Calculated properties

Q: What does PBE give for hexagonal F6 Rb1 Sb1 (space group P6₃mc)?
A: The unit cell volume (Z = 2) is 533.9 Å³ and the volume per atom is 33.37 Å³.

Q: What does SevenNet-l3i5 (machine-learned potential) give for rhombohedral Cr2 N5 V1 Zr2 (space group R3m)?
A: The unit cell volume (hexagonal axes, 30 atoms) is 301.4 Å³.

Task: estimate the r2SCAN result for β-Nb₂N.
Answer: unit cell volume (Z = 3) 121.2 Å³

Q: What does r2SCAN give for tetragonal Si1 W3 (space group P4/nmm)?
A: The unit cell volume is 119.5 Å³ and the number of formula units Z is 2.

Q: What does MACE-MPA-0 (machine-learned potential) give for hexagonal Bi1 In2 Ni3 (space group P6₃/mmc)?
A: The unit cell volume (Z = 2) is 219.7 Å³.

Task: estimate the r2SCAN result for rhombohedral B2 Cr1 Ga1 O6 (space group R3̄).
Answer: unit cell volume (hexagonal axes, 30 atoms) 258.3 Å³ and volume per atom 8.610 Å³

Task: estimate the PET-OMAD-S (machine-learned potential) result for HfZrN (space group Cmmm).
Answer: unit cell volume (12 atoms) 184.6 Å³ and volume per atom 15.38 Å³

Q: What does LDA give for α-PbO (space group P4/nmm)?
A: The unit cell volume (4 atoms) is 75.98 Å³.

Task: estimate the LDA result for trigonal Mo1 S2 Te2 Ti1 (space group P3m1).
Answer: unit cell volume (6 atoms) 125.6 Å³

Q: What does r2SCAN+rVV10 give for NbNi (space group P4/nmm)?
A: The unit cell volume (Z = 2) is 57.05 Å³ and the volume per atom is 14.26 Å³.

Task: estimate the PBEsol result for tetragonal Ba1 F6 Li2 Pb1 (space group I4mm).
Answer: unit cell volume 246.2 Å³ and number of atoms in the cell 20

Task: estimate the LDA result for AgCuIn2 (space group P4mm).
Answer: unit cell volume (Z = 1) 74.45 Å³

Q: What does GAM give for tetragonal Hf1 Ti2 Zn1 (space group P4/mmm)?
A: The unit cell volume (4 atoms) is 72.55 Å³.

Task: estimate the PBEsol result for trigonal Bi2 O3 (space group P31c).
Answer: unit cell volume 306.6 Å³, number of formula units Z 4 and volume per atom 15.33 Å³

Q: What does r2SCAN give for orthorhombic Ca11 Mg9 Zn4 (space group Cmmm)?
A: The unit cell volume is 1379 Å³ and the number of formula units Z is 2.

Q: What does r2SCAN give for Ni7LiCu4 (space group Pmm2)?
A: The unit cell volume (Z = 1) is 130.0 Å³.

Task: estimate the PET-OMAD-S (machine-learned potential) result for orthorhombic Al1 As4 In3 (space group Amm2).
Answer: unit cell volume (16 atoms) 429.4 Å³

Task: estimate the PBE result for orthorhombic Ba3 O9 Sn1 Zr2 (space group Cmmm).
Answer: unit cell volume (30 atoms) 446.6 Å³ and volume per atom 14.89 Å³

Task: estimate the r2SCAN result for In2GeTe (space group I-42d).
Answer: unit cell volume 524.2 Å³ and number of atoms in the cell 16

Q: What does PBE give for TiNbSi2 (space group Immm)?
A: The unit cell volume (8 atoms) is 122.6 Å³.

Task: estimate the HSE06 result for tetragonal Hf1 Mo2 Ru4 Si5 (space group I4/mmm).
Answer: unit cell volume 322.1 Å³ and number of atoms in the cell 24

Task: estimate the PET-OMAD-S (machine-learned potential) result for orthorhombic Bi2Se3 (space group Pnma).
Answer: unit cell volume (Z = 4) 549.2 Å³ and volume per atom 27.46 Å³

Q: What does r2SCAN give for Zr3TlC2Sb (space group P3m1)?
A: The unit cell volume is 127.8 Å³ and the number of formula units Z is 1.

Q: What does MACE-MPA-0 (machine-learned potential) give for calcite CaCO3 (space group R-3c)?
A: The unit cell volume (hexagonal axes, Z = 6) is 378.5 Å³.